Simulation summary

Task: estimate the r2SCAN result for Gd2Zn2O5 (space group C2/m) (remark: the magnetic order is undecided).
Answer: largest atomic moment 6.86 μB, magnetisation 0.00 T and lead of parallel spins over the best other order -4 meV per magnetic atom

Q: What does r2SCAN give for Ag4Au2Ga (space group Cmmm)?
A: The states at the Fermi level is 0.27 per eV per atom.

Q: What does r2SCAN+rVV10 give for amorphous Ge33Si8S30Se29 (remark: a learned potential made the glass; its conductivities tend to be high)?
A: The Cahill-Pohl minimum thermal conductivity at 300 K is 0.36 W/(m K), the Cahill-Pohl minimum thermal conductivity at high temperature is 0.37 W/(m K), the longitudinal speed of sound is 2.83 km/s and the transverse speed of sound is 1.56 km/s.

Q: What does r2SCAN+rVV10 give for a random alloy of Sb1.5Bi0.5Se3 (space group Pnma)?
A: The mixing energy is 0.5 meV/atom, the interaction parameter is 0.007 eV per shared site, the density is 6.21 g/cm³ and the volume above Vegard's law is 0.2 %.

Task: estimate the r2SCAN+U result for MnAl2WO8 (space group Cmmm).
Answer: Curie Weiss temperature -20 K

Q: What does SevenNet-l3i5 (machine-learned potential) give for BaSn2O3 (space group C2/c)?
A: The lowest optical phonon at the zone centre (negative if imaginary) is -29.84 cm⁻¹.

Task: estimate the r2SCAN+U and HSE06 result for CsCoCl3·2H2O (space group Pcca).
Answer: electronic permittivity 2.69, ionic permittivity 3.66, refractive index 1.64, birefringence 0.090, reflectance below the gap 0.059 and electronic polarisability 15.7 Å³ per formula unit

Q: What does HSE06 give for rhodium on the aluminum site in α-Al2O3?
A: The zero phonon line (hole capture at charge -1) is 5.38 eV, the relaxation energy (hole capture at charge -1) is 1.52 eV, the mean phonon energy (hole capture at charge -1) is 79 meV, the lower bound on the Huang Rhys factor (hole capture at charge -1) is 19.3, the classical barrier to nonradiative capture (hole capture at charge -1) is 2.44 eV and the emission peak if radiative (hole capture at charge -1) is 3.86 eV.

Task: estimate the r2SCAN+U and HSE06 result for V2SiO4 (space group Pnma).
Answer: static dielectric constant 6.2

Q: What does PBEsol give for RuO2 (space group P42/mnm)?
A: The formation energy is -1.11 eV/atom.
When it is measured, the formation enthalpy is -305 kJ/mol.

Task: estimate the r2SCAN+rVV10 with HSE06 band edges result for carbon on the antimony site in BaCaMgSbP (space group Cmc21) (remark: further charges may be stable).
Answer: zero phonon line (hole capture at charge -1) 0.78 eV, relaxation energy (hole capture at charge -1) 0.33 eV, mean phonon energy (hole capture at charge -1) 26 meV, lower bound on the Huang Rhys factor (hole capture at charge -1) 12.6, classical barrier to nonradiative capture (hole capture at charge -1) 0.15 eV and emission peak if radiative (hole capture at charge -1) 0.45 eV

Q: What does r2SCAN give for Pt4CuZn (space group P4/mmm)?
A: The electrons per atom (filled shells, Pt 5d) is 9.1, the band centre from the Fermi level (filled shells, Pt 5d) is -3.11 eV, the electrons per atom (filled shells, Cu 3d) is 9.7, the band centre from the Fermi level (filled shells, Cu 3d) is -2.36 eV, the electrons per atom (filled shells, Zn 3d) is 10 and the band centre from the Fermi level (filled shells, Zn 3d) is -7.24 eV.

Q: What does PBEsol + SOC give for SrPtGe3 (space group I4mm)?
A: The superconducting gap is 0.029 meV, the London penetration depth is 52 nm, the coherence length is 3900 nm, the Sommerfeld coefficient with phonon enhancement is 4.6 mJ/(K² mol of formula units), the states of both spins at Fermi level is 0.28 per eV per atom and the plasma energy is 4.5 eV.

Task: estimate the PET-MAD-S 1.6 (machine-learned potential) result for TiCu6Al5 (space group Cmmm) (remark: doubtful: it relaxed to a cell whose proportions differ from the given one's by over 8%; without LO-TO splitting).
Answer: highest zone-center phonon 355 cm-1

Q: What does r2SCAN+U+rVV10 give for K3Na3VCl8 (space group R-3m)?
A: The site moments (V) is 2.54 μB.

Q: What does r2SCAN give for Ba2Hg3Pd7O14 (space group C2/m)?
A: The absorption of a small sphere in water (400 to 700 nm) is 9.8 μm²/μm³ and the absorption of a small sphere in water (700 to 1350 nm) is 2.6 μm²/μm³.